{"compound": "Cu2CoSnS4", "space_group": "I-42m", "method": "BLYP", "remark": "in its own antiferromagnetic order", "magnetic moment per atom [μ_B/atom]": 0.00}
{"compound": "ThCr2Si2-type Rh2BaAs2", "method": "r2SCAN", "calculated band gap Eg [eV]": 0.00}
{"compound": "Zr3V4Fe2", "space_group": "P-1", "method": "r2SCAN", "calculated band gap Eg [eV]": 0.00}
{"compound": "Np2YNa3Se6", "space_group": "C2/m", "method": "r²SCAN+rVV10", "volume [Å³ per atom]": 26.2}
{"compound": "BiSbAs2", "space_group": "R3m", "method": "rev-vdW-DF2", "lattice parameter a [Å]": 4.056, "calculated density [g cm⁻³]": 7.064, "mean nearest-neighbour (NN) spacing [Å]": 2.783}
{"compound": "C8H18N2NiS2", "space_group": "Pc", "method": "r²SCAN+rVV10", "electron effective mass m* [mₑ]": 7.80}
{"compound": "W2TaSi6", "space_group": "I4/mmm", "method": "Meep, on r²SCAN", "polarization extinction ratio (PER) of the wire grid at 365 nm [dB]": 59.8, "TM transmittance of the wire-grid polarizer at 365 nm [%]": 57}
{"compound": "Rh4Mg3Sb(0001) surface", "space_group": "R-3m", "system": "top layer a half-occupied layer of Rh, then Sb and, on the other side, top layer a half-occupied layer of Rh, then Mg", "method": "r2SCAN", "mean surface energy γ [J/m^2]": 1.87, "isotropic part of the mean tensile surface stress [N/m]": 1.8}
{"compound": "Ba2CuWO6", "space_group": "C2", "method": "r²SCAN+U", "dNN(W–O) [Å]": 1.88, "dNN(Cu–O) [Å]": 1.96, "dNN(Ba–O) [Å]": 2.69}
{"compound": "Y3Ag3ZrSe8", "space_group": "R-3m", "method": "r²SCAN+rVV10", "heat of formation [eV/atom]": -1.41}
{"compound": "TaNbSi3C5", "space_group": "P3m1", "system": "+1% uniaxial strain along [1-100]", "method": "SevenNet-0 (machine-learned potential)", "strain energy per atom [meV per atom]": 0.785, "uniaxial stress σ (positive in tension) [GPa]": 2.150}
{"compound": "Sr4MnRuO8", "space_group": "P4/mmm", "method": "r²SCAN+U", "elastic modulus c11 [GPa]": 260, "elastic modulus c12 [GPa]": 73.5, "elastic modulus c13 [GPa]": 78.6, "elastic modulus c33 [GPa]": 248, "elastic modulus c44 [GPa]": 67.4, "elastic modulus c66 [GPa]": 75.0}
{"compound": "PdMg2O4", "space_group": "Imma", "system": "neutral oxygen vacancy (next to 3 Mg and 1 Pd), supercell of 56 atoms", "method": "HSE06", "calculated energy gap between occupied and unoccupied states [eV]": 1.064}
{"compound": "SnC5Si2", "space_group": "I-4", "method": "PET-OMAD-S (machine-learned potential)", "volume [Å³ per atom]": 10.2}
{"compound": "Co3La2SrO9", "space_group": "P-1", "method": "r²SCAN+U", "electron effective mass at 3° from [1−10] [mₑ]": 0.77, "electron effective mass at 4° from [110] [mₑ]": 1.0, "me* at 3° from the ab-plane normal [mₑ]": 8.1}
{"compound": "Mo3W4V4", "space_group": "C2/m", "method": "r2SCAN", "hyperbolic window width [eV]": 0.00, "absorptive part ε2 of the interband dielectric function averaged from 800 to 2500 nm": 46}